Task: estimate the PBE result for YMn₂O₄ (C2/c) (remark: not the ground state).
Answer: unit cell volume 368.7 Å³ and number of atoms in the cell 28

Q: What does PBEsol give for Sc₂Li (P2₁/m)?
A: The unit cell volume (Z = 2) is 130.3 Å³.

Q: What does PBEsol give for Co (Im-3m)?
A: The unit cell volume is 21.15 Å³ and the number of atoms in the cell is 2.

Q: What does r2SCAN give for ZnAl₂S₄ (Cmc2₁)?
A: The unit cell volume (28 atoms) is 649.6 Å³.

Q: What does r2SCAN give for NaLaScNbO₆ (C2/m)?
A: The unit cell volume is 510.0 Å³ and the number of atoms in the cell is 40.

Task: estimate the PBEsol result for MgRuGa (I4mm).
Answer: unit cell volume (6 atoms) 91.12 Å³

Task: estimate the PET-OMAD-S (machine-learned potential) result for Ti4Ru3Al (P4/mmm).
Answer: unit cell volume (8 atoms) 115.9 Å³ and volume per atom 14.48 Å³

Task: estimate the PBEsol result for Al₅N₃O₃ (Pmm2).
Answer: unit cell volume (11 atoms) 124.8 Å³ and volume per atom 11.35 Å³

Q: What does SevenNet-0 (machine-learned potential) give for BiSc₆InN₈ (C2/m)?
A: The unit cell volume is 389.5 Å³ and the number of atoms in the cell is 32.

Task: estimate the PBEsol result for In₂GaP₃ (P3m1).
Answer: unit cell volume 141.6 Å³, number of formula units Z 1 and volume per atom 23.61 Å³

Q: What does r2SCAN+D4 give for Li₂TeI₄ (Cmcm)?
A: The unit cell volume (Z = 4) is 1058 Å³ and the volume per atom is 37.78 Å³.

Task: estimate the PBEsol result for Bi₂TiScO₆ (Amm2).
Answer: unit cell volume 268.4 Å³ and number of formula units Z 2

Task: estimate the r2SCAN+D4 result for CdHg₃Te₄ (R3m).
Answer: unit cell volume (hexagonal axes) 839.4 Å³ and number of atoms in the cell 24

Task: estimate the r2SCAN result for Zr₃Te (P4₂/n).
Answer: unit cell volume (32 atoms) 732.8 Å³

Task: estimate the HSE06 result for Y₂O₃ (P6₃/mmc).
Answer: unit cell volume 151.4 Å³ and number of formula units Z 2

Task: estimate the B1WC result for ScInSe2 (P63/mmc).
Answer: unit cell volume (Z = 2) 194.2 Å³

Task: estimate the r2SCAN result for U₂Os₃Ir (P6₃/mmc).
Answer: unit cell volume (Z = 2) 213.6 Å³

Q: What does r2SCAN+rVV10 give for Cd2B2O5 (P-1)?
A: The unit cell volume (18 atoms) is 207.9 Å³.

Task: estimate the optPBE-vdW result for CsSrBiBr₆ (P312).
Answer: unit cell volume 394.9 Å³ and number of formula units Z 1

Task: estimate the r2SCAN result for LaCo₂Al₂B (P4/mmm).
Answer: unit cell volume 91.68 Å³, number of formula units Z 1 and volume per atom 15.28 Å³

Q: What does MACE-MPA-0 (machine-learned potential) give for Rb₄Al₅In (Imm2)?
A: The unit cell volume is 665.5 Å³, the number of formula units Z is 2 and the volume per atom is 33.28 Å³.

Q: What does PBE give for Mn4RuPt3 (I4/mmm)?
A: The unit cell volume (16 atoms) is 226.1 Å³.

Q: What does PBE give for ZnCdAl4O8 (F-43m)?
A: The unit cell volume is 579.5 Å³ and the number of formula units Z is 4.

Q: What does PET-MAD-S 1.6+D3(BJ) (machine-learned potential) give for YFBr₂ (P6₃/mmc)?
A: The unit cell volume is 191.8 Å³, the number of atoms in the cell is 8 and the volume per atom is 23.98 Å³.

Q: What does r2SCAN give for K₂Na(NH₂)₃ (P4₂/m)?
A: The unit cell volume (48 atoms) is 601.9 Å³.

Q: What does MACE-MPA-0 (machine-learned potential) give for CoNi₅Si₃ (Amm2)?
A: The unit cell volume is 197.0 Å³ and the number of formula units Z is 2.

Task: estimate the MACE-MPA-0 (machine-learned potential) result for TlAg₃ (Fm-3m).
Answer: unit cell volume (Z = 4) 320.6 Å³ and volume per atom 20.04 Å³

Task: estimate the HISS result for Ag2MnInO4 (C2/m).
Answer: unit cell volume (16 atoms) 215.1 Å³

Task: estimate the LDA result for CuAlCl4 (I-4).
Answer: unit cell volume (12 atoms) 261.3 Å³

Task: estimate the r2SCAN result for Pt₄SiP₇ (R3).
Answer: unit cell volume (hexagonal axes, Z = 3) 569.5 Å³

Task: estimate the PET-MAD-S 1.6 (machine-learned potential) result for Ga3B2As4Sb (Cm).
Answer: unit cell volume 394.6 Å³ and number of atoms in the cell 20

Q: What does SevenNet-l3i5+D3(BJ) (machine-learned potential) give for LaLuO3 (R-3c)?
A: The unit cell volume (hexagonal axes, Z = 6) is 436.2 Å³.